Computed values

[GGA-PBEsol] ordered Zr0.5Ti0.5O2 (P21/m): cell volume (12 atoms) = 136.2 Å³